Simulation summary

Rb4Hg3F10 (space group I4/mmm); r²SCAN shifted to the HSE06 gap; n(0): 1.58; electronic dielectric constant: 2.50; refractive index at 589 nm: 1.60; long-wavelength refractive-index anisotropy: 0.000; birefringence Δn at 589 nm: 0.001; νd: 34